Calculated properties

Cs2PdH6 (cesium palladium hydride) [Fm-3m]; r2SCANh; cell volume V (36 atoms): 726.1 Å³
MgZr2F10 (magnesium zirconium fluoride) [C2/c]; r2SCAN; cell volume V: 689.0 Å³; number of atoms in the cell: 52
Fe5Co4Pt intermetallic [P4/mmm]; LDA; cell volume V (10 atoms): 110.6 Å³; volume per atom: 11.06 Å³
Cd2GeSe4 [C2]; PBEsol (remark: doubtful: it relaxed to a cell whose proportions differ from the given one's by over 8%); cell volume V: 362.5 Å³; number of atoms in the cell: 14